First-principles data

Compound  Symmetry  System  Functional  Remark  Result
K6MgS4 (potassium magnesium sulfide)  P63mc  -  r²SCAN+rVV10  -  effective mass of electrons 0.48 m_e
ScHf4Co5 intermetallic  P4/mmm  -  r2SCAN  -  mean atomic volume 15.9 Å³ per atom
Rh(111)/GeO2(0001) (quartz type) interface  -  -  r²SCAN+rVV10  this method failed a lab check: a work of adhesion's change between two substrates  work of separation 0.49 J/m^2; work of adhesion (limited to the metal's work of cohesion) 0.49 J/m^2; contact angle 145 °
MgHfPt4Zn2 intermetallic  P4/mmm  keeping the MgHfRh4Zn2 lattice  HSE06  -  average DOS within approximately ±0.2 eV of the Fermi level 0.408 states/eV per atom
LaV3O9 (lanthanum vanadium oxide)  C2221  -  r2SCAN  -  na 1.966; refractive index for light polarized along the b axis 1.938; refractive index nc (E ∥ c) 1.839
ZnH2Cl2  P42/mmc  -  r²SCAN+rVV10  -  average Bader volume of Zn 12.4 Å^3; average Bader volume of H 9.0 Å^3; average Bader volume of Cl 30.1 Å^3
Ga4CdAs4S  R3m  O incorporated on the As sublattice, on the 3a site, fractional coordinates 0, 0, 0.05  r²SCAN with HSE06 band edges  further charges may be stable  no-phonon line energy for hole trapping by the defect in charge state -1 0.71 eV; reorganisation energy λ for hole capture by a centre of charge -1 0.54 eV; average phonon energy for hole capture in charge state -1 26 meV; classical barrier height Eb for nonradiative h⁺ capture at q = -1 0.01 eV
Cs4CaCd3Cl12 (cesium calcium cadmium chloride)  Im-3m  -  HSE06  -  theoretical E_gap 4.10 eV
RuSbS  P21/c  electrons  HSE06 + SOC  -  S at carrier concentration 1e+18 cm⁻³ and T = 900 K -808 uV/K; S at carrier concentration 1e+19 cm⁻³ and T = 900 K -616 uV/K; S at carrier concentration 1e+20 cm⁻³ and T = 900 K -419 uV/K; S at carrier concentration 1e+21 cm⁻³ and T = 900 K -230 uV/K
Cd2Zn2Ta2O9 (cadmium zinc tantalum oxide)  P-3c1  -  r2SCAN  -  stabilisation energy of the self-trapped hole relative to the delocalised hole 0.35 eV; energy of the self-trapped hole level above the valence band maximum 1.13 eV
MgO  Fm-3m  -  r2SCAN  -  mean onsite force constant of the magnesium atoms 195 N/m; mean onsite force constant of the oxygen atoms 202 N/m
HoAsO4 (holmium(III) arsenate)  I41/amd  -  r2SCAN  -  max. phonon frequency 948 cm^-1; highest LO phonon frequency at Γ 940 cm^-1; centroid of the phonon DOS 392 cm^-1; equivalent Debye temperature for the first phonon frequency moment 752 K; max. phononic bandgap width 259 cm^-1; zero-point energy (ZPE) 72.9 meV atom⁻¹
HfNb2B4  Immm  -  r2SCAN  -  theoretical density 8.99 g/cm^3; formation energy with respect to competing phases 12 meV atom⁻¹; cohesive energy per atom 7.22 eV atom⁻¹; DOS at the Fermi level 0.14 per eV per atom
AgRuS2O8  C2/m  -  r2SCAN  -  B0 53 GPa
Sn3MgO4  Amm2  -  r²SCAN+rVV10  -  a 3.831 Å; lattice constant b 7.485 Å; lattice constant c 9.531 Å; theoretical density 5.400 g/cm^3; mean distance to the closest neighbouring atom 2.090 Å; shortest Sn nearest-neighbour distance 2.183 Å
C41H35FeNP2  P1  -  r²SCAN+rVV10  -  splitting of the top two valence bands 0.39 eV